* HfZrRu2 (Fm-3m), (2 1 1) face: r2SCAN work function 3.41 eV
* Cu6Zn3Sn3Se4S8 (Cm), (0 1 0) face, Cu2S2 (out of Cu6S6) termination above Zn3Sn3Se4S2: r2SCAN work function 5.44 eV
* FeAu (P4/nmm), (102) surface: r2SCAN work function 4.73 eV
* TiPt8 (I4/mmm), (301) surface, ending in TiPt8 over TiPt8: r2SCAN work function 5.41 eV
* Ca3Zr4O4 (P-3m1), (01-14) surface: r2SCAN work function 2.29 eV
* rock-salt praseodymium monoarsenide, (1 1 0) face, a half layer of PrAs termination above PrAs: r²SCAN+rVV10 work function 3.86 eV
* BaRuZn2Ga (P4/mmm), (0 0 1) face, a half layer of BaGa termination above RuZn2: r2SCAN work function 2.82 eV
* ErNiSn (Pnma), (1 0 1) face, Er termination above ErNiSn: r2SCAN work function 3.34 eV